First-principles data

1T-hafnium diselenide, +1% axial strain in the [0001] direction; rev-vdW-DF2 (remark: without LO-TO splitting); maximum zone-center phonon frequency (no LO-TO splitting) 215 1/cm
lithium metagermanate (Li₂GeO₃) in Cc; TASK (remark: doubtful); hole effective mass (harmonic mean over directions) 7.159 m₀
Zn₃AsICl₂ in Pm; r2SCAN+rVV10; nearest-neighbour bond length d(Zn–Cl) 2.29 Å; nearest-neighbour bond length d(Zn–As) 2.34 Å; nearest-neighbour bond length d(Zn–I) 2.72 Å
hexagonal NbSe₂(0001) deposited on tetragonal CuPN₂(100); r2SCAN+rVV10; minimum interfacial distance 2.31 Å; interfacial dipole energy 0.475 eV
TaGeSb in P4/nmm, (100) surface, 9.3 Å film; r2SCAN+SOC; density of states within about 0.2 eV of the Fermi energy 0.528 states/eV per atom
Al₂Ru in I4/mmm, +0.75% axial strain in the [001] direction; PET-OMAD-S (machine-learned potential); lowest optical phonon frequency at Γ (imaginary shown as negative) 231.8 1/cm
CrZnF₅ in C2/c; r2SCAN+U; heat of formation -2.80 eV/atom
Sn₂Au₃Sb₂(001) in C2/m, top layer Sb, then Au; r2SCAN+rVV10; vacuum work function 4.66 eV